{"compound": "cubic Y2O3", "space_group": "Ia-3", "system": "N on O's site", "method": "r2SCAN with HSE06 band edges", "(3+/2+) triple donor level above the valence band [eV]": 1.12, "(3+/2+) triple donor level below the conduction band [eV]": 4.53, "(0/-) acceptor level above the valence band [eV]": 2.46, "(0/-) acceptor level below the conduction band [eV]": 3.20}